Calculated properties

| crystal | space group | case | theory | remark | result |
|---|---|---|---|---|---|
| ordered GaAs0.75P0.25 | P-43m, cubic | Va_As center | HSE06 hybrid DFT | - | (3+/+) level relative to the valence band maximum 0.13 eV; (3+/+) level's depth below the conduction band minimum 1.54 eV; (+/-) level relative to the valence band maximum 0.80 eV; (+/-) level's depth below the conduction band minimum 0.88 eV |
| (0 1 0)-oriented SrAu2SiSe4 surface | I222, orthorhombic | 7.7 Å film | HISS | - | calculated minimum vertical band gap 2.798 eV |
| strontium titanium tin oxide Sr2TiSnO6 | C2/m, monoclinic | - | r2SCAN meta-GGA | - | absolute value of the nuclear quadrupole coupling constant of titanium 2.02 MHz; frequency of the uppermost Ti NQR line 0.429 MHz; EFG Vzz (Sn) 0.63 ×10²¹ V/m²; EFG asymmetry (Sn) 0.43 |
| LaMg4Cu2 | Cmmm | - | r2SCAN meta-GGA | - | reflectance at a wavelength of 450 nm 56 %; reflectance at a wavelength of 550 nm 71 %; reflectance at a wavelength of 633 nm 72 %; reflectance at a wavelength of 650 nm 72 % |
| tungsten niobium sulfide WNbS4 | P-6m2, hexagonal | - | GFN1-xTB (tight binding) | - | lowest q = 0 optical phonon frequency ν_opt (minus sign if imaginary) 14.79 cm-1 |
| CuCrO4 | C2/c | - | HSE06 hybrid DFT | - | maximum absolute local magnetic moment on Cu (atomic-sphere integration) 0.72 Bohr magnetons |
| niobium phosphide NbP2 | C2/m, monoclinic | - | r2SCAN meta-GGA | - | n(Nb 4d) per atom summed over filled states 4.3; barycentre of the filled part of the Nb 4d band referenced to the Fermi energy -2.96 eV; n(P 3p) per atom summed over filled states 3.5; barycentre of the filled part of the P 3p band referenced to the Fermi energy -3.40 eV |
| SiOS | I41/a, tetragonal | - | r2SCAN meta-GGA | - | K0 18 GPa |
| PrCuGe2 | Cmcm | - | r2SCAN meta-GGA | - | imaginary part of the interband dielectric function at 0.5 eV 86; imaginary part of the interband dielectric function at 0.75 eV 44; imaginary part of the interband dielectric function at 1 eV 37; imaginary part of the interband dielectric function at 1.25 eV 29; imaginary part of the interband dielectric function at 1.5 eV 32; imaginary part of the interband dielectric function at 2 eV 22 |
| Cu2CdSiSeS3 | Cm, monoclinic | N_S center, site 2a at 0.89 0 0.74, in the growth that favours it most | r²SCAN with HSE06 band edges | further charges may be stable | charge-state 0 formation energy (EF at the VB maximum) 2.94 eV; charge-state -1 formation energy (EF at the VB maximum) 3.64 eV |
| chromium sulfide Cr6S | P-31m, trigonal | - | PET-MAD-S 1.6 (machine-learned potential) | - | second-order elastic constant C44 70.58 GPa; Poisson's ratio (Voigt–Reuss–Hill average) 0.439; longitudinal wave velocity of the polycrystalline aggregate 5.995 km s⁻¹; transverse elastic wave velocity in the polycrystal 1.984 km s⁻¹; Debye temperature ΘD from the average sound velocity 292.4 K |
| cubic PtIn2(111)/InSe(0001) [P-6m2] interface | - | - | r²SCAN+rVV10 | - | d_min (film–substrate) 3.03 Å; interface dipole potential -0.15 eV |
| Rh-Ir-Ga compound Rh2IrGa8 | C2/m, monoclinic | - | r2SCAN meta-GGA | - | calculated Eg (with SOC) 0.00 eV |
| Cu2PS4 | I-42m, tetragonal | - | HSE06 hybrid DFT | doubtful: it relaxed to a cell whose proportions differ from the given one's by over 8% | lowest q = 0 optical phonon frequency ν_opt (minus sign if imaginary) 76.21 cm-1 |
| Cd5B3O9Cl | Cm | neutral O vacancy (site 2 of 5), 36-atom cell, from the pure elements | MACE-MPA-0 (machine-learned potential) | - | defect formation energy 4.6 eV |
| barium fluoride BaF3 | P21/m, monoclinic | - | r2SCAN meta-GGA | - | C46 -1.5 GPa |